rock salt ThGe
functional: r2SCAN+rVV10
unit cell volume (8 atoms): 223.8 Å³

monoclinic LuYTa2O8 (space group #5)
functional: PBE0
unit cell volume (Z = 2): 289.2 Å³

Ta10ZrV (space group C2/m)
functional: PET-OMat-S (machine-learned potential)
unit cell volume: 437.4 Å³
number of atoms in the cell: 24

cubic MgZrPdAg (space group #216)
functional: PET-OMAD-S (machine-learned potential)
unit cell volume: 282.6 Å³
number of formula units Z: 4
volume per atom: 17.66 Å³

wurtzite BAs (space group P63mc)
functional: GFN1-xTB (tight binding)
unit cell volume: 52.25 Å³
number of atoms in the cell: 4
volume per atom: 13.06 Å³

monoclinic CdSb4 (space group #14)
functional: PET-MAD-S 1.6 (machine-learned potential)
unit cell volume: 326.8 Å³
number of atoms in the cell: 10

K2CrF6 (space group P-3m1)
functional: r2SCAN+rVV10
unit cell volume (Z = 1): 122.0 Å³

trigonal GeBi3SbS7 (space group #156)
functional: optB88-vdW
unit cell volume (Z = 1): 302.3 Å³

Li2MnF6 (space group P42/mnm)
functional: PET-OMat-S+D3(BJ) (machine-learned potential)
unit cell volume (18 atoms): 187.2 Å³

tetragonal NaAgZnSnS4 (space group #82)
functional: PET-OMat-S (machine-learned potential)
unit cell volume: 390.7 Å³
number of formula units Z: 2
volume per atom: 24.42 Å³

CaLuS2 (space group P4/mmm)
functional: DFT-LDA
unit cell volume (Z = 1): 77.96 Å³

trigonal CaMg2Sb2 (space group #164)
functional: DFT-LDA
unit cell volume (5 atoms): 134.9 Å³

SrAg2GaSn (space group Imm2)
functional: BEEF-vdW
unit cell volume (10 atoms): 250.5 Å³

In2Ga4Al6As3P9 (space group P1)
functional: GFN1-xTB (tight binding)
unit cell volume: 541.1 Å³
number of formula units Z: 1

orthorhombic ScPtAl (space group #62)
functional: DFT (PBEsol)
unit cell volume (Z = 4): 206.2 Å³

fluorite-type SrCl2 (space group Fm-3m)
functional: SevenNet-l3i5 (machine-learned potential)
unit cell volume (12 atoms): 349.6 Å³
volume per atom: 29.13 Å³